SrAl2Te4 (space group I422, no. 97); DFT (r2SCAN); unit-cell volume (14 atoms): 474.5 Å³; volume per atom: 33.89 Å³
HfPdGe (space group Pnma, no. 62); PET-OMat-S+D3(BJ) (machine-learned potential); unit-cell volume (12 atoms): 198.0 Å³
InGa2Al3N6 (space group P3m1, no. 156); PET-OMAD-S (machine-learned potential); unit-cell volume (12 atoms): 138.8 Å³
Au2CdSiS4 (space group I-42m); HISS; unit-cell volume (16 atoms): 347.2 Å³
La7Be3B39 (space group R3, no. 146); DFT (r2SCAN); unit-cell volume (hexagonal axes, 147 atoms): 1551 Å³
Pd2Ru2GeSi (space group P-6m2); DFT (LDA); unit-cell volume: 80.52 Å³; number of atoms in the cell: 6
PtPdTe3Se (space group Cm); rev-vdW-DF2; unit-cell volume (12 atoms): 294.9 Å³; volume per atom: 24.57 Å³
K3NaMoWO8 (space group P3m1); hybrid DFT (HSE06); unit-cell volume: 247.1 Å³; number of formula units Z: 1
KRh2P2 (space group I4/mmm, no. 139); DFT (r2SCAN); unit-cell volume: 200.3 Å³; number of formula units Z: 2
MgCdHgTe3 (space group Cm, no. 8); DFT (LDA); unit-cell volume: 402.2 Å³; number of formula units Z: 2
Bi2Sb2S3Se3 (space group Cm, no. 8); MACE-MPA-0+D3(BJ) (machine-learned potential); unit-cell volume: 517.7 Å³; number of formula units Z: 2
KInSTe (space group Cc); DFT (r2SCAN); unit-cell volume (16 atoms): 550.1 Å³; volume per atom: 34.38 Å³
InGaAsSb (space group Pm); DFT-PBEsol; unit-cell volume: 227.4 Å³; number of formula units Z: 2; volume per atom: 28.43 Å³
ZrMoO5 (space group C2/c, no. 15); hybrid DFT (HSE06) (remark: doubtful: it relaxed to a cell whose proportions differ from the given one's by over 8%); unit-cell volume: 488.5 Å³; number of atoms in the cell: 28
Al3B4N4P3 (space group R3m, no. 160); r2SCAN+rVV10; unit-cell volume (hexagonal axes): 451.9 Å³; number of atoms in the cell: 42
ScTlSe2 (space group R-3m, no. 166); DFT-PBEsol; unit-cell volume (hexagonal axes): 299.5 Å³; number of formula units Z: 3